Within r2SCAN, La2InSn5 (Pbam) is found to have a ΔE$_{hull}$ of 0.0 meV/atom, a cohesive energy per atom of 3.90 eV/atom, a D(E$_F$) of 0.47 per eV per atom, a Sommerfeld parameter γ from the bare DOS at E$_F$ of 8.88 mJ/(mol K²), a theoretical density of 7.43 g cm⁻³ and a DFT+SOC formation energy of -0.584 eV/atom.
Within r2SCAN, Ca4MgZn2 (R-3m) is found to have a ΔE$_{hull}$ of 68 meV/atom, a cohesive energy per atom of 1.96 eV/atom, a D(E$_F$) of 0.66 per eV per atom, a Sommerfeld parameter γ from the bare DOS at E$_F$ of 10.92 mJ/(mol K²) and a theoretical density of 2.55 g cm⁻³.
Within r2SCAN, BaPd3As2 (C2/m) is found to have a ΔE$_{hull}$ of 40 meV/atom, a cohesive energy per atom of 4.08 eV/atom, a D(E$_F$) of 0.50 per eV per atom, a Sommerfeld parameter γ from the bare DOS at E$_F$ of 7.08 mJ/(mol K²) and a theoretical density of 8.27 g cm⁻³.
Within r2SCAN, Ta$_2$W (I4/mmm) is found to have a ΔE$_{hull}$ of 0.0 meV/atom, a cohesive energy per atom of 8.04 eV/atom, a D(E$_F$) of 0.89 per eV per atom, a Sommerfeld parameter γ from the bare DOS at E$_F$ of 6.33 mJ/(mol K²), a theoretical density of 17.53 g cm⁻³ and a DFT+SOC formation energy of -0.076 eV/atom.